## L12 CrPt3
r2SCAN results
rms displacement along one axis at 298 K (Cr): 0.069 Å
rms displacement along one axis at 298 K (Pt): 0.065 Å

## NbCo2Ni (space group P4/mmm, No. 123)
r2SCAN results
elastic constant (C11): 376 GPa
elastic constant (C12): 159 GPa
elastic constant (C13): 176 GPa
elastic constant (C33): 336 GPa
elastic constant (C44): 162 GPa
elastic constant (C66): 154 GPa

## gadolinium pyrosilicate (space group C2/m, No. 12)
HSE06 results
calculated least direct gap: 6.39 eV

## Ta4NbRu (space group Cmmm, No. 65)
r2SCAN results
field gradient Vzz (Nb): -3.85 ×10²¹ V/m²
field gradient's asymmetry (Nb): 0.02
quadrupole coupling size (Nb): 29.8 MHz
highest NQR line (Nb): 4.96 MHz
field gradient Vzz (Ru): 4.79 ×10²¹ V/m²
field gradient's asymmetry (Ru): 0.43

## BaCoWO6 (space group C2, No. 5)
r2SCAN+U results
hole mass (at 16° from a): 3.2 m_e
hole mass (at 16° from the normal to the ab plane): 7.3 m_e
hole mass (along b): 7.6 m_e

## Y2Pt3Al9 (space group C2/c, No. 15)
r2SCAN results
site moments (Y): 0.16 μB

## Cs2PuI2Br4 (space group I4/mmm)
r2SCAN+rVV10 results
sizes of spin moments (with spin-orbit coupling, Pu): 4.10 μB

## Mg2CdZn2Se5 (space group Imm2, No. 44), electrons in the conduction band
HSE06 + spin-orbit coupling results
Seebeck coefficient at 300 K (doping 1e+18 per cm³): -264 μV/K
Seebeck coefficient at 300 K (doping 1e+19 per cm³): -100 μV/K
Seebeck coefficient at 300 K (doping 1e+20 per cm³): -26 μV/K

## triclinic calcium arsenate fluoride apatite, electrons in the conduction band
HSE06 + spin-orbit coupling results
highest power factor over relaxation time (300 K): 2.9 ×10¹⁰ W/(m K² s)
highest power factor over relaxation time (600 K): 7.7 ×10¹⁰ W/(m K² s)
highest power factor over relaxation time (900 K): 14 ×10¹⁰ W/(m K² s)

## RuIr5Ga4 (space group P4/mmm)
r2SCAN results
electrons per atom (filled shells, Ru 4d): 7.1
band centre from the Fermi level (filled shells, Ru 4d): -3.19 eV
electrons per atom (filled shells, Ir 5d): 8.0
band centre from the Fermi level (filled shells, Ir 5d): -3.18 eV
electrons per atom (filled shells, Ga 4s): 1.0
band centre from the Fermi level (filled shells, Ga 4s): -8.29 eV

## Cu2Ag7 (space group I4/mmm, No. 139)
r2SCAN results
formation energy: 0.04 eV per atom

## Sr2CuSi (space group P2_1/m, No. 11)
r2SCAN results
shear modulus: 19 GPa
Young's modulus: 48 GPa

## NiN2Se2 (space group C2/m, No. 12)
r2SCAN+rVV10 results
electrons per atom (filled shells, Ni 3d): 8.5
band centre from the valence band top (filled shells, Ni 3d): -3.07 eV
electrons per atom (filled shells, N 2p): 3.0
band centre from the valence band top (filled shells, N 2p): -7.10 eV
electrons per atom (filled shells, Se 4p): 4.3
band centre from the valence band top (filled shells, Se 4p): -3.43 eV

## Ca2CuO2F2 (space group I4/mmm)
vdW-DF2 results
density of states within about 0.2 eV of the Fermi level: 0.114 states/eV per atom

## Pb2CPNIBr (space group Pm, No. 6)
vdW-DF-C09 results
calculated band gap: 1.71 eV

## Ni2Cu3In (space group P6/mmm, No. 191)
r2SCAN results
states at the Fermi level: 0.47 per eV per atom

## TiPd4Al3 (space group R-3m, No. 166)
r2SCAN results
reflectance (450 nm): 45 %
reflectance (550 nm): 54 %
reflectance (633 nm): 61 %
reflectance (650 nm): 61 %

## Y4PtAg3 (space group Pmm2, No. 25)
r2SCAN results
reflectance (450 nm): 44 %
reflectance (550 nm): 51 %
reflectance (633 nm): 63 %
reflectance (650 nm): 65 %

## Fr5ClF4 (space group C2/m, No. 12)
r2SCAN+rVV10 results
electron effective mass: 0.34 electron masses

## Ni3ZnSi2 (space group P6/mmm)
r2SCAN results
resistivity times mean free path, ρλ (along c): 6.173 10⁻¹⁶ Ω m²

## Rb3TlSn4O6 (space group R3, No. 146)
r2SCAN results
density: 5.30 g/cm³
energy above competing phases: 36 meV/atom
cohesive energy: 3.87 eV/atom

## SrGa2Ge2 (space group P-3m1, No. 164)
r2SCAN results
interband ε2 (0.5 eV): 8.2
interband ε2 (0.75 eV): 4.0
interband ε2 (1 eV): 2.4
interband ε2 (1.25 eV): 4.3
interband ε2 (1.5 eV): 15
interband ε2 (2 eV): 17

## Ti2TaNbC4 (space group P4mm, No. 99), (1 1 0) surface, 11.0 Å film
GAM results
work function: 3.61 eV

## Li4FeIr2O8 (space group I4/mmm, No. 139)
r2SCAN results
density: 7.24 g/cm³
cohesive energy: 4.50 eV/atom

## O1-NiO2 (space group P-3m1)
HSE06+D3(BJ) results
calculated band gap: 2.71 eV

## C15H16Cl2N2Pd (space group P-1)
r2SCAN+rVV10 results
electron density of states mass: 8.2 m_e
effective density of conduction states at 300 K: 5.9e+20 per cm³
distance to the next conduction band: 0.07 eV
hole mass: 18 m_e
hole density of states mass: 13 m_e
effective density of valence states at 300 K: 1.1e+21 per cm³

## Ca3Lu4O9 (space group R3, No. 146), at 600 K
r2SCAN results
frequency below which heat is carried (50%): 52 cm-1
frequency below which heat is carried (90%): 104 cm-1

## SrMoAsO6 (space group P312)
r2SCAN+U results
mean Bader charge (Sr): 1.72 e
mean Bader charge (Mo): 2.66 e
mean Bader charge (As): 2.85 e
mean Bader charge (O): -1.21 e

## ZnTa2O6 (space group P42/mnm), Ta vacancy, in the growth that favours it most
r2SCAN with HSE06 band edges results
formation energy with Fermi level at valence band top (charge +3): 4.40 eV
formation energy with Fermi level at valence band top (charge +2): 5.88 eV
formation energy with Fermi level at valence band top (charge 0): 7.35 eV
formation energy with Fermi level at valence band top (charge -1): 8.91 eV
formation energy with Fermi level at valence band top (charge -2): 10.53 eV
formation energy with Fermi level at valence band top (charge -3): 12.32 eV

## NiPtHfO6 (space group P42nm)
r2SCAN+U results
formation energy: -1.69 eV per atom

## NiCu2 (space group Pnma, No. 62)
r2SCAN results
resistivity times mean free path along worst axis: 13.0 ×10⁻¹⁶ Ω m²

## Sr2ScAlS5 (space group Cmc2_1, No. 36), at 600 K
r2SCAN results
lattice thermal conductivity (a): 2.2 W/(m K)
lattice thermal conductivity (b): 0.79 W/(m K)
lattice thermal conductivity (c): 0.87 W/(m K)